Calculated properties

formula & space group & case & method & result \\
\hline
Mg$_{3}$Ni$_{2}$In & No. 227 & - & DFT-r2SCAN & unscreened intraband plasma energy 4.12 eV; energy of the lowest-lying plasmon 12.43 eV; quasi-static Q$_{LSPR}$ (−ε$_{1}$/ε$_{2}$) at 633 nm 0.53; α$_{s}$ (opaque sample) 33 %; daylight transmittance of a 10 nm film 22 %; ⟨ε$_{2}$^inter⟩ (800–2500 nm) 33 \\
Ba$_{5}$As$_{2}$O$_{2}$ & No. 46 & hole carriers & r²SCAN+SOC & highest power factor normalised by the relaxation time at 300 K 11 ×10¹⁰ W/(m K² s); highest power factor normalised by the relaxation time at 600 K 15 ×10¹⁰ W/(m K² s); highest power factor normalised by the relaxation time at 900 K 17 ×10¹⁰ W/(m K² s) \\
Be$_{2}$HgZnTe$_{4}$ & No. 156 & (11-20) surface plane, 4.2 Å thick film & DFT-HSE06 & surface ionization energy 6.20 eV \\
hcp Ir & - & - & DFT-r2SCAN & CIELAB lightness 85; color coordinate a* -1; CIELAB b* (+ yellow, − blue) -3; C*$_{ab}$ 3 \\